DFT results

orthorhombic TiBi4 (Ibam, no. 72) by r2SCAN+rVV10 => energy above the convex hull 77 meV atom⁻¹, cohesive energy (E_coh) 3.07 eV per atom, DOS at the Fermi level 0.57 per eV per atom, Sommerfeld parameter γ from the bare DOS at E_F 6.70 mJ/(mol K²), density ρ 10.3 g/cm3, energy of formation including the spin-orbit interaction -0.034 eV per atom
rhombohedral vanadium(III) oxide (V2O3), (11-20) biaxial strain, ε = -1% by PBEsol+DMFT => γ 74.80 mJ/(mol K²)
1T-VSe2 (P-3m1), -1.6% biaxial strain in the (0001) plane by PBEsol+DMFT => γ 10.065 mJ/(mol K²)
rhombohedral ordered ZnSe0.5S0.5 (R3m, no. 160) by r2SCAN meta-GGA => constant-volume heat capacity at 50 K 14.0 J/(mol K), constant-volume heat capacity at 100 K 29.4 J/(mol K), constant-volume heat capacity at 200 K 42.4 J/(mol K), constant-volume heat capacity at 298 K 46.2 J/(mol K), constant-volume heat capacity at 600 K 49.0 J/(mol K), constant-volume heat capacity at 1000 K 49.6 J/(mol K)
monoclinic Hf2Co3Zn2 (C2/m, no. 12) by r2SCAN meta-GGA => energy above the convex hull 28 meV atom⁻¹, cohesive energy (E_coh) 4.51 eV per atom, DOS at the Fermi level 0.24 per eV per atom, Sommerfeld parameter γ from the bare DOS at E_F 3.92 mJ/(mol K²), density ρ 10.93 g/cm3, energy of formation including the spin-orbit interaction -0.248 eV per atom
orthorhombic MgInSn2Se5 (Cmc21, no. 36) by r2SCAN+rVV10 => energy above the convex hull 105 meV atom⁻¹, cohesive energy (E_coh) 3.42 eV per atom, DOS at the Fermi level 0.17 per eV per atom, Sommerfeld parameter γ from the bare DOS at E_F 3.60 mJ/(mol K²), density ρ 5.37 g/cm3, energy of formation including the spin-orbit interaction -0.645 eV per atom
cubic copper selenophosphate (Cu3PSe4) (P-43m, no. 215) by r2SCAN meta-GGA => energy above the convex hull 35 meV atom⁻¹, cohesive energy (E_coh) 3.32 eV per atom, DOS at the Fermi level 0.25 per eV per atom, Sommerfeld parameter γ from the bare DOS at E_F 4.80 mJ/(mol K²), density ρ 5.44 g/cm3
tetragonal YMoSn (P4/nmm, no. 129) by PBEsol+DMFT => γ 7.395 mJ/(mol K²)
hexagonal Ni3Co (P63/mmc, no. 194) by PBEsol+DMFT => γ 90.96 mJ/(mol K²)
Y3Rh2B2N3 (I4/mmm) by r2SCAN meta-GGA => energy above the convex hull 16 meV atom⁻¹, cohesive energy (E_coh) 6.41 eV per atom, DOS at the Fermi level 0.26 per eV per atom, Sommerfeld parameter γ from the bare DOS at E_F 6.0 mJ/(mol K²), density ρ 6.78 g/cm3
Ta2MoTcNi2B4 (Pmm2) by a learned potential, harmonic, at constant volume, without any electrons' part, on a structure that the potential relaxed and DFT didn't => harmonic vibrational heat capacity at T = 298 K using a machine-learning force field (MLFF) 194 J/(mol K)
orthorhombic Sr4ZnGa3 (Imm2, no. 44) by r2SCAN meta-GGA => energy above the convex hull 42 meV atom⁻¹, cohesive energy (E_coh) 2.54 eV per atom, DOS at the Fermi level 0.90 per eV per atom, Sommerfeld parameter γ from the bare DOS at E_F 16.88 mJ/(mol K²), density ρ 4.17 g/cm3
hexagonal GaTaSe2 (P-6m2, no. 187) by r2SCAN meta-GGA => energy above the convex hull 160 meV atom⁻¹, cohesive energy (E_coh) 4.56 eV per atom, DOS at the Fermi level 0.38 per eV per atom, Sommerfeld parameter γ from the bare DOS at E_F 3.60 mJ/(mol K²), density ρ 7.45 g/cm3, energy of formation including the spin-orbit interaction -0.594 eV per atom
monoclinic ZrTiC (C2/m, no. 12) by PBEsol+DMFT => γ 5.082 mJ/(mol K²)
tetragonal Nb2W (I4/mmm, no. 139) by PET-OMAD-S (machine-learned potential) => lowest zone-centre optic mode frequency (negative when imaginary) 157.1 1/cm, orientation-averaged linear thermal expansion coefficient α_L(300 K) 6.412 ×10⁻⁶ K⁻¹, Gruneisen gamma at 300 K 1.530, heat capacity at constant pressure (300 K) 71.79 J/(mol K), entropy at 298.15 K 101.55 J/(mol K)
tetragonal PuPd2GeSi (I4mm, no. 107) by r2SCAN meta-GGA => energy above the convex hull 0.0 meV atom⁻¹, cohesive energy (E_coh) 4.77 eV per atom, DOS at the Fermi level 0.85 per eV per atom, Sommerfeld parameter γ from the bare DOS at E_F 9.95 mJ/(mol K²), density ρ 10.33 g/cm3, energy of formation including the spin-orbit interaction -0.764 eV per atom
tetragonal MnMo (P4/nmm, no. 129) by PBEsol+DMFT (remark: not the ground state) => γ 23.32 mJ/(mol K²)
monoclinic Ta2Co7 (C2/m, no. 12), at the lattice parameters of Hf2Co7 by PBEsol+DMFT => γ 80.811 mJ/(mol K²)
monoclinic Mo2GeSe6 (C2/m, no. 12) by PBEsol+DMFT => γ 7.767 mJ/(mol K²)
tetragonal MgAgSn (I4/mmm, no. 139) by r2SCAN meta-GGA => energy above the convex hull 81 meV atom⁻¹, cohesive energy (E_coh) 2.69 eV per atom, DOS at the Fermi level 0.32 per eV per atom, Sommerfeld parameter γ from the bare DOS at E_F 2.28 mJ/(mol K²), density ρ 6.41 g/cm3, energy of formation including the spin-orbit interaction -0.072 eV per atom
monoclinic Sc6BSe5 (C2/m, no. 12) by r2SCAN meta-GGA => energy above the convex hull 0.0 meV atom⁻¹, cohesive energy (E_coh) 5.28 eV per atom, DOS at the Fermi level 0.49 per eV per atom, Sommerfeld parameter γ from the bare DOS at E_F 13.9 mJ/(mol K²), density ρ 4.76 g/cm3
Fe0.42Co0.25B0.33 metallic glass by r2SCAN meta-GGA (remark: a learned potential made the glass) => vibrational entropy at 300 K 2.66 k_B per atom, energy of zero-point motion 57.2 meV atom⁻¹
Zr3NbN (Pm-3m) by PBEsol+DMFT => γ 7.710 mJ/(mol K²)
trigonal La3Sb2Te (P-3m1, no. 164) by r2SCAN+rVV10 => energy above the convex hull 7 meV atom⁻¹, cohesive energy (E_coh) 5.13 eV per atom, DOS at the Fermi level 0.34 per eV per atom, Sommerfeld parameter γ from the bare DOS at E_F 4.80 mJ/(mol K²), density ρ 6.32 g/cm3, energy of formation including the spin-orbit interaction -1.666 eV per atom